First-principles data

* wurtzstannite Cu2GeHgS4: DFT-r2SCAN volume of the conventional unit cell (16 atoms) 318.4 Å³, volume per atom 19.90 Å³
* GeNb3Te6 [#62]: r2SCAN+rVV10 volume of the conventional unit cell 1066 Å³, number of atoms in the cell 40, volume per atom 26.64 Å³
* S5SeSn7Te [#160]: DFT-PBEsol volume of the conventional unit cell (hexagonal axes, Z = 3) 1049 Å³, volume per atom 24.99 Å³
* Cd3GeK2P4 [#8]: DFT-HSE06 volume of the conventional unit cell (Z = 2) 507.8 Å³
* Cs6OTe2 [#164]: DFT-r2SCAN volume of the conventional unit cell 387.2 Å³, number of formula units Z 1
* Ge5Si [#119]: DFT-r2SCAN volume of the conventional unit cell (12 atoms) 267.8 Å³, volume per atom 22.32 Å³
* GaInIr2 [#123]: HSE12s volume of the conventional unit cell 60.42 Å³, number of formula units Z 1
* In2Ni2Sr [#12]: DFT-r2SCAN volume of the conventional unit cell (10 atoms) 213.7 Å³
* BaCa2Sn4SrZn4 [#12]: PET-MAD-S 1.6 (machine-learned potential) volume of the conventional unit cell 655.5 Å³, number of atoms in the cell 24, volume per atom 27.31 Å³
* Ba4NiO8Sb [#65]: SevenNet-0 (machine-learned potential) volume of the conventional unit cell (Z = 2) 462.3 Å³
* BrI3U [#63]: r2SCAN+rVV10 volume of the conventional unit cell (Z = 4) 867.8 Å³, volume per atom 43.39 Å³
* GdIr4LuTi4 [#65]: SevenNet-0 (machine-learned potential) (remark: doubtful: it relaxed to a cell whose proportions differ from the given one's by over 8%) volume of the conventional unit cell (Z = 2) 379.3 Å³
* BaCuSi3 [#107]: DFT-r2SCAN volume of the conventional unit cell 193.5 Å³, number of formula units Z 2, volume per atom 19.35 Å³
* SrLaInO4 [C2/m]: DFT-r2SCAN volume of the conventional unit cell 432.0 Å³, number of formula units Z 4
* Mn4TaZr [#160]: DFT-r2SCAN volume of the conventional unit cell (hexagonal axes, Z = 3) 277.4 Å³
* InGa3O6 [Cm]: GFN1-xTB (tight binding) volume of the conventional unit cell 251.0 Å³, number of formula units Z 2
* GeSi [#62]: DFT-PBE volume of the conventional unit cell 176.3 Å³, number of formula units Z 4
* GeScSe3 [#148]: r2SCAN+rVV10 volume of the conventional unit cell (hexagonal axes, 30 atoms) 745.2 Å³
* Ca2La2Pt3 [#166]: DFT-r2SCAN volume of the conventional unit cell (hexagonal axes) 542.6 Å³, number of atoms in the cell 21
* Sc3NbN4 [P-3m1]: DFT-r2SCAN volume of the conventional unit cell (Z = 9) 794.9 Å³
* GeLaMoO8Y [#82]: LC-ωPBE volume of the conventional unit cell 304.0 Å³, number of atoms in the cell 24
* Pt5Se4 [#14]: revPBE volume of the conventional unit cell (Z = 2) 350.8 Å³
* Ni3Sn [Fm-3m]: optB88-vdW volume of the conventional unit cell (16 atoms) 208.6 Å³
* MgSe [#8]: DFT-HSE06 volume of the conventional unit cell (Z = 6) 316.6 Å³